First-principles data

SnSe2 (Ibam)
functional: vdW-DF-cx
cell volume: 387.3 Å³
number of atoms in the cell: 12

Sn4Ni3 (P-3m1, No. 164)
functional: r²SCAN
cell volume (7 atoms): 132.4 Å³

cubic NaO4Cl (F-43m)
functional: PBEsol
cell volume: 387.7 Å³
number of formula units Z: 4

AlBN2 (P3m1, No. 156)
functional: PET-MAD-S 1.6 (machine-learned potential)
cell volume (4 atoms): 32.82 Å³

NbCoF6 (R-3, No. 148)
functional: r2SCAN+U+rVV10
cell volume (hexagonal axes): 312.2 Å³
number of formula units Z: 3
volume per atom: 13.01 Å³

Ti2SSeTe2 (R3m, No. 160)
functional: rVV10
cell volume (hexagonal axes): 445.1 Å³
number of formula units Z: 3

Al7Gd8SiO24 (P-1, No. 2)
functional: r²SCAN
cell volume: 411.2 Å³
number of atoms in the cell: 40

Co5Al3 (P4/mmm)
functional: r²SCAN
cell volume: 90.80 Å³
number of atoms in the cell: 8
volume per atom: 11.35 Å³

Cd2Zn3S2Te3 (Cm, No. 8)
functional: PBEsol
cell volume (20 atoms): 528.4 Å³

SnPdTh (F-43m, No. 216)
functional: r²SCAN
cell volume (Z = 4): 311.5 Å³

LaPS (Pnma, No. 62)
functional: HSE06
cell volume: 550.2 Å³
number of atoms in the cell: 24

GaAl2P2As (P3m1, No. 156)
functional: PBE
cell volume: 130.5 Å³
number of atoms in the cell: 6

Ni4Mg3In5 (P-43m)
functional: SOGGA
cell volume (12 atoms): 224.2 Å³

Mg3CdRh2 (Cmmm, No. 65)
functional: LDA
cell volume (12 atoms): 187.7 Å³
volume per atom: 15.64 Å³

Y2MgCo5Ni4 (R3m)
functional: r²SCAN
cell volume (hexagonal axes, 36 atoms): 499.0 Å³

Rh2Si (Pnma)
functional: PBE0
cell volume (Z = 4): 155.3 Å³

Ti2CSb (R-3m)
functional: r²SCAN
cell volume (hexagonal axes, 12 atoms): 182.6 Å³
volume per atom: 15.22 Å³

Mn2SrTe3 (P-3m1, No. 164)
functional: PBEsol
remark: not the ground state
cell volume: 161.9 Å³
number of formula units Z: 1

CoLaGe3 (I4mm, No. 107)
functional: r²SCAN
cell volume: 185.7 Å³
number of formula units Z: 2
volume per atom: 18.57 Å³

SnSi2Ge3 (C222_1, No. 20)
functional: r²SCAN
cell volume (Z = 4): 563.3 Å³

In6S7 (hexaindium heptasulfide) (P2_1/m, No. 11)
functional: vdW-DF2
cell volume (Z = 2): 686.9 Å³

CeLi2K2S4 (C2/m, No. 12)
functional: r²SCAN
cell volume (18 atoms): 424.1 Å³

MgSi2B12 (Cmc2_1, No. 36)
functional: r²SCAN
cell volume (Z = 4): 564.6 Å³
volume per atom: 9.410 Å³

AlGa2P3 (Pmm2, No. 25)
functional: PBEsol
cell volume (12 atoms): 242.9 Å³
volume per atom: 20.24 Å³